Calculated properties

N$_{6}$PuTh$_{3}$ (P-1, triclinic) by r²SCAN shifted to the HSE06 gap => calculated onset above band gap 0.04 eV, onset of direct absorption at 10 per μm 2.64 eV, direct absorption at 589 nm 2.3 per μm, efficiency of an ideal solar cell 0.5 μm thick by direct absorption 20.9 %
Ni10Ir5OsTe32 (C2) by r²SCAN => density 8.28 g/cm³, energy above competing phases 17 meV/atom, cohesive energy 3.64 eV/atom, states at Fermi level 0.39 per eV per atom
HgBe7Te8 (C2) by HSE06 => calculated band gap with spin-orbit coupling 2.21 eV
BaMg2Sb2 (P-3m1), Er on Ba's site, in the growth that favours it most by r²SCAN+rVV10 with HSE06 band edges => formation energy with Fermi level in mid gap 0.39 eV
Rh7Bi (Fm-3m) by r²SCAN => interband ε2 (0.5 eV) 135, interband ε2 (0.75 eV) 109, interband ε2 (1 eV) 68, interband ε2 (1.25 eV) 51, interband ε2 (1.5 eV) 42, interband ε2 (2 eV) 32
Hf2TaAl (P4/mmm) by PBEsol => lowest optical phonon at the zone centre (negative if imaginary) 118.3 cm⁻¹
KIrS2 (R-3m), wavelength: 850, thickness: 1000, diameter: 20, bias: 1, gap: G0W0, bands: hse06 by a photodiode's simulation (drift-diffusion, with G0W0's gap, HSE06's carriers and r²SCAN+rVV10's spectrum) => quantum efficiency at 850 nm 0.00 %, bandwidth-efficiency product 0.00 GHz
Li2Ba2USe5 (C2/m) by HSE06 => calculated least direct gap 2.37 eV
K2H2S (C2/c) by PBEsol (remark: without LO-TO splitting) => highest zone-center phonon frequency 3969 cm-1
TiBi4 (P4/mcc) by r²SCAN+rVV10 => volume 29 Å³/atom
double-layer Ta$_{4}$Co$_{2}$PdSe$_{12}$ by r²SCAN+rVV10 => normal stiffness 65.8 GPa/nm, shear stiffness 16.9 GPa/nm, gap between the layers' outermost nuclei 1.27 Å
FeN$_{4}$Pu$_{2}$Sr (Cmcm, orthorhombic) by r²SCAN => states at Fermi level with spin-orbit coupling 0.40 per eV per atom